Simulation summary

formula & space group & system & functional & result \\
\hline
BP & #187 & - & GGA-PBEsol & density of states N(E) averaged over approximately EF ± 0.2 eV 0.305 states/eV per atom; avg. Fermi velocity vF 14.26 10⁵ m/s; E − EZB 1225 meV/atom \\
ordered Mg0.5Cd0.5Te & #123 & -1.5% uniaxial strain along [001], other dimensions held & revPBE & density of states N(E) averaged over approximately EF ± 0.2 eV 0.216 states/eV per atom; avg. Fermi velocity vF 4.483 10⁵ m/s \\